Computed values

Within r²SCAN, Ba$_{6}$AuP (space group P$\bar{3}$1c, #163) is found to have a Bader partial charge averaged over Ba sites of 0.72 e, a Bader partial charge averaged over Au sites of -2.28 e and a Bader partial charge averaged over P sites of -2.03 e.
Within r2SCAN+rVV10, Mn$_{2}$Zr$_{3}$Se$_{8}$ (space group C2/m, #12) is found to have a Bader partial charge averaged over Mn sites of 1.19 e, a Bader partial charge averaged over Zr sites of 2.04 e and a Bader partial charge averaged over Se sites of -1.06 e.
BaPbMnSe3 (space group Cmcm) was studied in r2SCAN+rVV10, where its Bader partial charge averaged over Ba sites equals 1.46 e, its Bader partial charge averaged over Pb sites equals 0.95 e, its Bader partial charge averaged over Mn sites equals 1.03 e and its Bader partial charge averaged over Se sites equals -1.15 e.
Within r²SCAN, Pt$_{2}$Cu$_{2}$Zn$_{7}$ (space group Imm2, #44) is found to have a Bader partial charge averaged over Pt sites of -1.09 e, a Bader partial charge averaged over Cu sites of -0.09 e and a Bader partial charge averaged over Zn sites of 0.34 e.
Ti11Rh4Zn9 (space group Cmmm) was studied in r²SCAN, where its Bader partial charge averaged over Ti sites equals 1.22 e, its Bader partial charge averaged over Rh sites equals -1.63 e and its Bader partial charge averaged over Zn sites equals -0.77 e.
Within r²SCAN, Ca$_{3}$ZnAl$_{4}$ (space group Pmmn, #59) is found to have a Bader partial charge averaged over Ca sites of 1.34 e, a Bader partial charge averaged over Zn sites of -1.70 e and a Bader partial charge averaged over Al sites of -0.58 e.